Calculated properties

At the r2SCAN level, SrCuScSe2S [Cmcm] shows a mean on site force constant (Sr) of 63 N/m, a mean on site force constant (Cu) of 67 N/m, a mean on site force constant (Sc) of 103 N/m, a mean on site force constant (Se) of 101 N/m and a mean on site force constant (S) of 122 N/m. According to r2SCAN with HSE06 band edges, C_{Sb} in MgTa₂Ir₃Sb₃ [Cc, #9] (4a position with (x, y, z) = (0.25, 0.25, 0.26)) has a transition level above valence band (0/-1) of 0.74 eV and a transition level below conduction band (0/-1) of 0.78 eV. At the r2SCAN level, Na3AgU2S6 [C2/m] shows a mean Bader charge (Na) of 0.87 e, a mean Bader charge (Ag) of 0.49 e, a mean Bader charge (U) of 2.10 e and a mean Bader charge (S) of -1.21 e. At the r2SCAN+rVV10 level, Fr4ZnAs2 [R-3m] shows an energy above hull of 0.0 meV/atom, a density of 5.67 g/cm³ and a formation energy with spin-orbit coupling of -0.543 eV/atom. At the r2SCAN level, Ti₂Pd₂Pt [Cmcm, #63] shows an electrons per atom (filled shells, Ti 3d) of 2.8, a band centre from the Fermi level (filled shells, Ti 3d) of -2.42 eV, an electrons per atom (filled shells, Pd 4d) of 9.2, a band centre from the Fermi level (filled shells, Pd 4d) of -3.63 eV, an electrons per atom (filled shells, Pt 5d) of 8.9 and a band centre from the Fermi level (filled shells, Pt 5d) of -4.07 eV. According to r2SCAN, Np(P₂S₆)₂ [I4₁/a, #88] has a bulk modulus of 22 GPa. According to r2SCAN, NiAuIn₂ [Imm2, #44] has an electrons per atom (filled shells, In 5p) of 2.2 and a band centre from the Fermi level (filled shells, In 5p) of -3.80 eV. At the r2SCAN+rVV10 level, chalcopyrite In₀.₅Ga₀.₅Sb shows an electron density of states mass of 0.020 m_e, an effective density of conduction states at 300 K of 7.2e+16 per cm³, a distance to the next conduction band of 0.88 eV, a hole mass of 0.31 m_e, a hole density of states mass of 0.84 m_e and an effective density of valence states at 300 K of 1.9e+19 per cm³. When In0.5Ga0.5Sb (alloy, F-43m) is measured, the hole mass is 0.28 m_e (polycrystal, 1.8e+19 carriers per cm³, 300 K, p-type, infrared reflectivity).